Calculated properties

Eu2Zn2SiGe (P-6m2)
functional: r2SCAN
net moment: 14.05 μB/formula unit

Li3ClF2 (I4/mmm)
functional: r2SCAN
net magnetic moment: 0.00 μB/formula unit

La3NTe3 (Cmce)
functional: r2SCAN+rVV10
magnetic moment: 0.00 μB per formula unit

antimony(III) oxide (I2_13)
functional: PBE
magnetic moment: 0.00 μB per formula unit

In6WO12 (R-3)
functional: r2SCAN+rVV10
magnetic moment: 0.00 μB per formula unit

Ra2SrMoO6 (C2/m)
functional: r2SCAN+U
magnetic moment: 0.00 μB/formula unit

Y2CO (R-3m)
functional: r2SCAN
magnetic moment: 0.00 μB per formula unit

La2SbS5 (Pbam)
functional: r2SCAN
magnetic moment per formula unit: 0.00 μB